Simulation summary

1. Pd3Ni on amorphous HfSiO4: DFT (r2SCAN) (remark: a learned potential made the glass; this method failed a lab check: effective work function on HfO₂) effective work function 5.160 eV
2. tungsten ruthenium silicide (WRu₃Si₄) (space group R3): DFT-PBEsol volume 13.2 Å³/atom
3. Pb2PaMoO6 (space group C2/m): r2SCAN+U electron mass (at 5° from the normal to the bc plane) 0.26 m_e, electron mass (along b) 0.40 m_e, electron mass (at 5° from c) 0.72 m_e
4. manganese gallium chromium oxide (Mn₂GaCr₃O₈) (space group R3̄m): r2SCAN+U site moments (Mn) 4.03 μB, site moments (Cr) -2.44 μB
5. Ba₆AsP₂Cl₃ (space group C2/m): r2SCAN+rVV10 energy above hull 0.0 meV/atom, cohesive energy 4.30 eV/atom, density 4.20 g/cm³
6. inverse spinel nickel gallate (space group Imma): r2SCAN+U and HSE06 strongest infrared line 409 cm-1, strongest infrared line's intensity 843 km/mol, total infrared intensity 4197 km/mol, highest polar longitudinal frequency 728 cm-1
7. InSiSe3 (space group C2/m), Cl on Se's site, site 4i at 0.31 0 0.39: DD-RSH-CAM transition level above valence band (+1/-1) 1.31 eV, transition level below conduction band (+1/-1) 0.13 eV
8. C₆H₈N₂OS (space group P2₁/c): r2SCAN+rVV10 electron mass (at 2° from [10−1]) 2.5 m_e, electron mass (at 22° from [101]) 5.0 m_e, electron mass (along b) 15 m_e